Formula & Space group & Method & Spin polarization of the current (negative for minority spin) [%] & Minimum plasma energy ħω_p over all directions [eV] & Largest principal value of the plasma frequency tensor [eV] & ρλ product [10⁻¹⁶ Ω m²] & Resistivity × electron MFP, best axis [10⁻¹⁶ Ω m²] & Resistivity–mean free path product along the least favorable axis [10⁻¹⁶ Ω m²] \\
\hline
Ti3Nb & No. 59 & DFT-r2SCAN & 0.00 & 3.80 & 4.18 & 10.0 & 8.7 & 11.1 \\
KSnS2 & No. 194 & DFT-r2SCAN & 0.00 & 1.20 & 3.37 & 21.3 & 15.2 & 111.9 \\